Crystal	Symmetry	Case	Theory	Surface energy [J/m²]
Sc4SiB4S (10-12)	P-6m2	-	DFT (r2SCAN)	1.62
Bi2Cu3PdO7	P2/m	(110) surface	DFT (r2SCAN)	0.79